Calculated properties

## amorphous Si₀.₈₆B₀.₀₇Zn₀.₀₇O₁.₈₉
r2SCAN+rVV10 results
remark: a learned potential made the glass; the cells have voids
high-frequency dielectric constant: 2.24
ε(0): 4.45

## amorphous Al₀.₆₁Zr₀.₃₂Nb₀.₀₇O₁.₇₃
r2SCAN+rVV10 results
remark: a learned potential made the glass
high-frequency dielectric constant: 3.68
ε(0): 14.5

## amorphous Si89Zr11 oxide
r2SCAN+rVV10 results
remark: a learned potential made the glass; the cells have voids
high-frequency dielectric constant: 2.30
ε(0): 4.58

## amorphous Zn78Ga12W10 oxide
r2SCAN+rVV10 results
remark: a learned potential made the glass
high-frequency dielectric constant: 4.09
ε(0): 15.7

## amorphous Al₀.₇Mg₀.₃O₁.₃₅
r2SCAN+rVV10 results
remark: a learned potential made the glass
high-frequency dielectric constant: 2.79
ε(0): 9.05

## amorphous Zn₀.₄₃In₀.₃Ga₀.₂₇Ox
r2SCAN+rVV10 results
remark: a learned potential made the glass
high-frequency dielectric constant: 4.15
ε(0): 14.2

## amorphous La₀.₃₉Si₀.₃₆Al₀.₂₅O₁.₆₈
r2SCAN+rVV10 results
remark: a learned potential made the glass
high-frequency dielectric constant: 3.15
ε(0): 12.6

## amorphous Ti₀.₈₅Ba₀.₁Zr₀.₀₅O₁.₉
r2SCAN+rVV10 results
remark: a learned potential made the glass
high-frequency dielectric constant: 5.17
ε(0): 27.9